DFT results

| crystal | symmetry | functional | remark | magnetic moment [μB per formula unit] |
|---|---|---|---|---|
| MoSn2S2Se4 | C2/m | v2-sregTM | another spin order may be lower | 1.77 |
| MnTi5Ta2O16 | Pmmm | r2SCAN+U | - | 0.00 |
| Mn3B4 | Immm | GGA-PBEsol | - | 1.97 |
| Eu3Fe5O12 | Ia-3d | HSE06+D3 | - | 13.0 |
| iron trisulfide | Pnnm | GGA-PBE | - | 0.00 |
| ilmenite FeTiO3 | R-3 | LAK | - | 4.0 |
| lithium molybdate | Cmcm | GGA-PBE | - | 0.00 |
| Ti2CrPt9 | P4/mmm | GGA-PBEsol | - | 3.16 |